Simulation summary

Q: What does Boltzmann equation in r²SCAN give for NaLuTi2O6 (space group Pmn21)?
A: The relative coherence contribution to the lattice thermal conductivity at room temperature (BTE, r2SCAN) is 25.76 %, the anisotropy factor κ_lat(max)/κ_lat(min) at room temperature from the BTE with the r2SCAN meta-GGA is 1.18, the lowest directional κ_L at room temperature (r2SCAN, phonon BTE) is 3.22 W/(m K), the r2SCAN BTE mode-averaged phonon linewidth normalized by frequency at room temperature is 3.51 % and the average lattice thermal conductivity at room temperature (r2SCAN) is 3.5 W/(m K).

Task: estimate the r²SCAN+U result for the (100) facet of Sr₂NbMoO₆ (space group C2/m, No. 12) (outermost layer 2 O, subsurface NbMo, from the bulk band edges).
Answer: CBM depth below vacuum 2.52 eV

Task: estimate the r²SCAN result for K2PbF4 (space group Pbam).
Answer: 2p orbital population per F atom (occupied states) 5.7 and fluorine 2p band centre (filled states only, valence band top at zero) -2.48 eV

Q: What does r²SCAN give for SrC8 (space group P6/mmm)?
A: The K_0 is 147 GPa.

Task: estimate the r²SCAN result for Y₂Ni₄Ga₃Sn (space group P-4m2, No. 115).
Answer: 4p orbital population per Ga atom (occupied states) 2.5, centroid of the occupied Ga 4p PDOS (E_F = 0) -2.91 eV, 5s orbital population per Sn atom (occupied states) 1.3, centroid of the occupied Sn 5s PDOS (E_F = 0) -8.11 eV, 5p orbital population per Sn atom (occupied states) 2.9 and centroid of the occupied Sn 5p PDOS (E_F = 0) -3.60 eV

Task: estimate the r²SCAN with HSE06 band edges result for a vacant germanium site (VGe) in ZrGeO₄ (space group I4₁/a, No. 88).
Answer: unpaired electron number in the q = +2 state 0.00, unpaired electron number in the q = +1 state 1, unpaired electron number in the q = 0 state 0.00, unpaired electron number in the q = -1 state 1, unpaired electron number in the q = -2 state 0.00 and unpaired electron number in the q = -4 state 0.00

Task: estimate the r²SCAN result for Ti₂Ni₂Cu₃ (space group C2/m, No. 12).
Answer: modulus of the nickel nuclear quadrupole coupling e²Qq/h 10.5 MHz and maximum nickel nuclear quadrupole resonance (NQR) frequency 6.03 MHz

Q: What does r²SCAN give for Li₂PbSnS₂Se₂ (space group P-42m, No. 111) (ordered P2 structure with 67% unlike-atom pairs)?
A: The directional harmonic mean hole mass ⟨1/m_h*⟩⁻¹ is 0.580 m0 and the relative energy E_rel (reference: C2 ordering) is 9.469 meV/atom.

Q: What does r²SCAN+rVV10 with HSE06 band edges give for La(111) on CaF2(110) (fluorite structure)?
A: The n-type SBH is 2.23 eV.

Q: What does r²SCAN give for RbFeHfS₃ (space group P-1, No. 2)?
A: The splitting between the top valence band and the next same-spin band is 0.18 eV.

Task: estimate the GGA-PBEsol result for the (100) facet of HfPd₄In₃ (space group I4/mmm, No. 139) (4.6 Å thick film).
Answer: computed band gap 0.00 eV

Task: estimate the r²SCAN result for NiPt4Ag (space group P4/mmm).
Answer: magnetic moment per atom 0.31 μ_B/atom

Q: What does r²SCAN give for ZrTiO₄ (space group I4₁md, No. 109)?
A: The average Bader volume per Zr atom is 10.0 Å3, the average Bader volume per Ti atom is 7.0 Å3 and the average Bader volume per O atom is 13.2 Å3.

Q: What does r²SCAN give for V₃Cr₂Pd (space group P4/mmm, No. 123)?
A: The 3d orbital population per V atom (occupied states) is 3.9, the centroid of the occupied V 3d PDOS (E_F = 0) is -1.80 eV, the 3d orbital population per Cr atom (occupied states) is 5.2, the centroid of the occupied Cr 3d PDOS (E_F = 0) is -1.86 eV, the 4d orbital population per Pd atom (occupied states) is 9.2 and the centroid of the occupied Pd 4d PDOS (E_F = 0) is -4.09 eV.

Q: What does r²SCAN give for VIrGa (space group P-62m, No. 189)?
A: The E_f is -0.54 eV per atom.

Q: What does r²SCAN give for SrLaReN4 (space group P21/m) (remark: has imaginary modes; without LO-TO splitting)?
A: The maximum zone-center phonon frequency (no LO-TO splitting) is 959 1/cm.